First-principles data

We ran r2SCAN+rVV10 on RuI3Br [P21/m, monoclinic] and found that its energy above hull is 26 meV/atom, its cohesive energy is 2.67 eV/atom, its density is 5.84 g/cm³ and its formation energy with spin-orbit coupling is -0.159 eV/atom. We ran r²SCAN on BaCdAs2O7 [P-1, triclinic] and found that its energy above hull is 0.0 meV/atom, its cohesive energy is 4.48 eV/atom and its density is 5.27 g/cm³. When RbAcTe4 [P4/nbm] is calculated with r2SCAN+rVV10, the energy above hull is 11 meV/atom, the cohesive energy is 3.65 eV/atom, the density is 5.86 g/cm³ and the formation energy with spin-orbit coupling is -1.194 eV/atom. We ran r2SCAN+rVV10 on C18H6Ag2N14 [P21/c] and found that its energy above hull is 420 meV/atom, its cohesive energy is 5.33 eV/atom and its density is 2.23 g/cm³. We ran r2SCAN+rVV10 on C28H36S2 [P-1, triclinic] and found that its energy above hull is 75 meV/atom, its cohesive energy is 4.74 eV/atom and its density is 1.30 g/cm³. We ran r2SCAN+U on K4InPu3O12 [P-1, triclinic] and found that its energy above hull is 51 meV/atom and its density is 6.59 g/cm³. We ran r²SCAN on Cu2AsO4 [P-1] and found that its energy above hull is 36 meV/atom, its cohesive energy is 4.11 eV/atom and its density is 4.99 g/cm³. When C22H34O4 [P-1, triclinic] is calculated with r2SCAN+rVV10, the energy above hull is 139 meV/atom, the cohesive energy is 4.55 eV/atom and the density is 1.32 g/cm³.